Computed values

KBi(IO3)3(OH) (space group P-1) was studied in r²SCAN shifted to the HSE06 gap, where its 589 nm refractive index along an indicatrix axis inclined at 34° to a equals 1.98, its 589 nm refractive index for polarization 30° off the c-axis equals 2.09 and its refractive index at 589 nm in a direction 14° from the b axis equals 2.15. Tl3AcU2Te6 (space group C2/m) was studied in r²SCAN+rVV10 shifted to the HSE06 gap, where its refractive index at 589 nm for light polarized along b equals 2.62, its refractive index along the a axis at 589 nm equals 2.67 and its refractive index n for 589 nm light polarised normal to (001) equals 3.16. Within r²SCAN+rVV10 shifted to the HSE06 gap, C14H20N2O4 (space group C2/c) is found to have a 589 nm refractive index along an indicatrix axis inclined at 25° to a of 1.56, a 589 nm refractive index for polarization 15° off the c-axis of 1.78 and a refractive index at 589 nm for light polarized along b of 1.98. Within r²SCAN shifted to the HSE06 gap, Ca3(BO3)2 (space group P-1) is found to have a 589 nm refractive index for polarization 51° off the c-axis of 1.69, a refractive index at 589 nm in a direction 14° from the b axis of 1.74 and a 589 nm refractive index along an indicatrix axis inclined at 39° to a of 1.76. K2CeAg2Se4 (space group C2/m) was studied in r²SCAN+rVV10 shifted to the HSE06 gap, where its n(589 nm) nearly ⊥ ab equals 2.69, its refractive index at 589 nm for light polarized along b equals 2.80 and its 589 nm refractive index along an indicatrix axis inclined at 7° to a equals 3.24. Within r²SCAN shifted to the HSE06 gap, La2Si3O9 (space group C2/m) is found to have a 589 nm refractive index for polarization 43° off the c-axis of 1.84, a refractive index at 589 nm for light polarized along b of 1.87 and a 589 nm refractive index along an indicatrix axis inclined at 22° to a of 1.90. Within r²SCAN shifted to the HSE06 gap, CuMgO2 (space group I41/amd) is found to have a no(589 nm) of 2.09 and a refractive index n in the crystallographic c direction at λ = 589 nm of 1.86. BaThAs2 (space group R-3m) was studied in r²SCAN+rVV10 shifted to the HSE06 gap, where its no(589 nm) equals 3.43 and its refractive index n in the crystallographic c direction at λ = 589 nm equals 3.11. gehlenite Ca2Al2SiO7 was studied in r²SCAN shifted to the HSE06 gap, where its no(589 nm) equals 1.68 and its refractive index n in the crystallographic c direction at λ = 589 nm equals 1.67. As measured, Ca2Al2SiO7 (P-421m) has a refractive index of 1.669 (gehlenite, single crystal, at 589 nm, in the basal plane, 298 K) and a refractive index of 1.658 (gehlenite, single crystal, at 589 nm, along c, 298 K). Within r²SCAN+U+rVV10 shifted to the HSE06 gap, AgFe2I2Br6 (space group P-1) is found to have a 589 nm refractive index for polarization 38° off the c-axis of 2.05, a 589 nm refractive index along an indicatrix axis inclined at 38° to a of 2.24 and a refractive index at 589 nm in a direction 47° from the b axis of 2.63. Within r²SCAN+rVV10 shifted to the HSE06 gap, Mg2MnSe3 (space group Imm2) is found to have a refractive index along the a axis at 589 nm of 2.30, a refractive index at 589 nm for light polarized along b of 2.26 and a refractive index n in the crystallographic c direction at λ = 589 nm of 2.26. TmTiO3Cl (space group C2/m) was studied in r²SCAN shifted to the HSE06 gap, where its 589 nm refractive index for polarization 43° off the c-axis equals 2.03, its refractive index at 589 nm for light polarized along b equals 2.05 and its 589 nm refractive index along an indicatrix axis inclined at 26° to a equals 2.10. K2AlCl4F (space group P4/mmm) was studied in r²SCAN+rVV10 shifted to the HSE06 gap, where its no(589 nm) equals 1.63 and its refractive index n in the crystallographic c direction at λ = 589 nm equals 1.57. CsFeP2O7 (space group P2_1/c) was studied in r²SCAN+U shifted to the HSE06 gap, where its 589 nm refractive index along an indicatrix axis inclined at 25° to a equals 1.71, its 589 nm refractive index for polarization 40° off the c-axis equals 1.75 and its refractive index at 589 nm for light polarized along b equals 1.75. K2Bi(CO3)(PO4) (space group P2_1/m) was studied in r²SCAN shifted to the HSE06 gap+SOC, where its 589 nm refractive index along an indicatrix axis inclined at 34° to a equals 1.68, its refractive index at 589 nm for light polarized along b equals 1.70 and its 589 nm refractive index for polarization 35° off the c-axis equals 1.74. Fr2Ga2As2O7 (space group Imm2) was studied in r²SCAN shifted to the HSE06 gap, where its refractive index along the a axis at 589 nm equals 1.79, its refractive index at 589 nm for light polarized along b equals 1.75 and its refractive index n in the crystallographic c direction at λ = 589 nm equals 1.79.